DFT results

a-B–C–N (26 at.% B, 48 at.% C and 26 at.% N, density 3.254 g/cm³) by r2SCAN+rVV10 (remark: a learned potential made the glass; the glass is under strong stress; this method failed its lab check; its conductivities tend to be low) → Allen-Feldman thermal conductivity at 300 K 2.19 W/(m K), thermal diffusivity at 300 K 0.962 mm²/s
In₂AlGaP₂Sb₂ (Cm), -2.4% biaxial strain in (010), no Poisson relaxation by r2SCAN → lowest optical phonon at the zone centre (negative if imaginary) 39.59 cm⁻¹
Ca₂Cu₄Al₅ (Fmmm) by r2SCAN → absorption of a small sphere in water (400 to 700 nm) 17 μm²/μm³, absorption of a small sphere in water (700 to 1350 nm) 4.9 μm²/μm³
Ag₈In₇RhTe₈Se₈(021) (C2) by r2SCAN+rVV10 → surface energy 0.45 J/m2
Y₃O₄Br (Cmcm), evaluated at temperature T = 300 K by r2SCAN → lattice thermal conductivity (a) 7.8 W/(m K), lattice thermal conductivity (b) 4.4 W/(m K), lattice thermal conductivity (c) 6.5 W/(m K)
Ca2AlNbO6 (P21/c) by r2SCAN+D3 (remark: of the electrons alone, at long wavelengths) → refractive index 2.06, birefringence 0.0163
Co2GaGe (P4/mmm) by r2SCAN → electrons per atom (filled shells, Co 3d) 8.0, band centre from the Fermi level (filled shells, Co 3d) -1.95 eV, electrons per atom (filled shells, Ga 4s) 1.1, band centre from the Fermi level (filled shells, Ga 4s) -7.95 eV, electrons per atom (filled shells, Ga 4p) 2.3, band centre from the Fermi level (filled shells, Ga 4p) -4.97 eV
Pb2Bi2Se5 (P-3m1) by r2SCAN+rVV10 → calculated band gap 0.73 eV
Ba₇Hf(BO₃)₆ (R3̄) by r2SCAN → electronic permittivity 3.12, ionic permittivity 9.05, refractive index 1.77, birefringence 0.012, reflectance below the gap 0.077, electronic polarisability 47.6 Å³ per formula unit
MgHgZn₂Te₂Se₂ (C2) by r2SCAN → density 5.665 g/cm³, mean distance to the nearest neighbour 2.562 Å, lattice constant a 13.74 Å, lattice constant b 6.037 Å, lattice constant c 6.053 Å, β of the conventional cell 116.1 °
RbCu₂I₃ (Cmcm) by r2SCAN+rVV10 → volume 33.0 Å³/atom
SrLa2YSe4 (P2/m) by r2SCAN+rVV10 → bulk modulus 70 GPa
ZnBr3 (C2), on the lattice of CdBr3 by HSE06 (remark: doubtful: it relaxed to a cell whose proportions differ from the given one's by over 8%) → lowest optical phonon at the zone centre (negative if imaginary) 20.79 cm⁻¹
LiSc(CO3)2 (R-3) by r2SCAN → hole mass (in the ab plane) 2.0 m_e, hole mass (along c) 9.5 m_e
Cu₂MnAlTe₄ (I4̄2m), evaluated at temperature T = 300 K by r2SCAN+rVV10 (remark: metallic, and in good metals electrons carry most of the heat; the lattice part leaves out scattering by electrons, so may be too high) → lattice thermal conductivity within one 100 nm grain (a) 3.5 W/(m K), lattice thermal conductivity within one 100 nm grain (b) 3.5 W/(m K), lattice thermal conductivity within one 100 nm grain (c) 3.3 W/(m K)
Lu₃RhNi₂ (P4/mmm) by PBEsol+DMFT → largest lasting moment of a d shell in the paramagnet 0.082 μB, largest instantaneous moment of a d shell 1.196 μB, mass enhancement of the quasiparticles 1.151